{"formula": "Sr2LiNSe", "sg": "#123", "xc": "PBEsol on HSE06 bands with spin–orbit coupling", "isotropically averaged electron mobility μe at 300 K [cm²/(V s)]": 116.5, "μn (⊥ c, T = 300 K) [cm²/(V s)]": 125.3, "c-axis electron mobility μn (300 K) [cm²/(V s)]": 98.80}